Simulation summary

Crystal  Space group  Functional  Result
MoPt2Cd  P4/mmm  PBEsol+DMFT  γ 5.452 mJ/(mol K²)
TiNbSe4  P-3m1  PBEsol+DMFT  γ 8.160 mJ/(mol K²)
triclinic Sc4Cr2MnReC2Si4  #1  PBEsol+DMFT  γ 24.08 mJ/(mol K²)
cubic Cs4TlPb3F12  #229  DFT (r2SCAN)  convex hull distance ΔE_hull 43 meV/atom; cohesive energy per atom 3.79 eV atom⁻¹; density of states at the Fermi level 0.17 per eV per atom; unrenormalised electronic heat capacity coefficient 7.8 mJ/(mol K²); ρ_calc 5.94 g/cm3; formation energy with SOC -2.539 eV atom⁻¹